{"formula": "amorphous Si64Ge31P5 oxide", "xc": "r²SCAN+rVV10", "remark": "a learned potential made the glass; the cells have voids", "average Born dynamical charge of germanium [e]": 3.20, "average Born dynamical charge of oxygen [e]": -1.60, "average Born dynamical charge of phosphorus [e]": 3.43, "average Born dynamical charge of silicon [e]": 3.27}
{"formula": "GeO2-TiO2 glass (molar ratio 61:39)", "xc": "r²SCAN+rVV10", "remark": "a learned potential made the glass", "average Born dynamical charge of germanium [e]": 3.70, "average Born dynamical charge of oxygen [e]": -1.98, "average Born dynamical charge of titanium [e]": 4.45}